PET-OMat-S+D3(BJ) (machine-learned potential) gives Ga<sub>3</sub>CuAs<sub>2</sub>Te<sub>2</sub> (space group #115) (+1% biaxial strain parallel to (110), zero out-of-plane strain) a softest optical mode frequency at q = 0 (negative if unstable) of 49.79 1/cm.
PET-MAD-S 1.6 (machine-learned potential) gives Ti<sub>4</sub>C<sub>2</sub>SbP (space group #187) a softest optical mode frequency at q = 0 (negative if unstable) of 88.17 1/cm.
optPBE-vdW gives AgIr7 (space group P4/mmm) a softest optical mode frequency at q = 0 (negative if unstable) of 47.96 1/cm.
BEEF-vdW predicts that B11 TiAg (space group P4/nmm) (+1.6% uniaxial strain along [110]) has a softest optical mode frequency at q = 0 (negative if unstable) of 83.37 1/cm.
PET-MAD-S 1.6 (machine-learned potential) gives Ti3Mo5 (space group Fmmm) a softest optical mode frequency at q = 0 (negative if unstable) of 153.9 1/cm.
r2SCAN meta-GGA predicts that Zn<sub>2</sub>Be<sub>3</sub>SeTe<sub>4</sub> (space group #160) (-0.75% strain applied along the [11-20] axis) has a softest optical mode frequency at q = 0 (negative if unstable) of 38.72 1/cm.
GGA-PBEsol gives Fe<sub>3</sub>Si<sub>4</sub> (space group #139) a softest optical mode frequency at q = 0 (negative if unstable) of 87.88 1/cm.
DFT-LDA gives ZrSnO4 (space group Cmmm) (at 4 GPa) a softest optical mode frequency at q = 0 (negative if unstable) of 76.49 1/cm.
SevenNet-0+D3(BJ) (machine-learned potential) gives SnSrK<sub>2</sub>S<sub>4</sub> (space group #121) a softest optical mode frequency at q = 0 (negative if unstable) of 62.00 1/cm.
GGA-PBEsol predicts that Al<sub>2</sub>Ir<sub>3</sub>Zr<sub>2</sub> (space group #166) has a softest optical mode frequency at q = 0 (negative if unstable) of 78.02 1/cm.
PET-MAD-S 1.6 (machine-learned potential) predicts that Pb2MgS2Se (space group I4/mmm) has a softest optical mode frequency at q = 0 (negative if unstable) of 36.40 1/cm.
GGA-PBEsol gives ZnRbK<sub>3</sub>As<sub>2</sub> (space group #160) a softest optical mode frequency at q = 0 (negative if unstable) of 36.33 1/cm.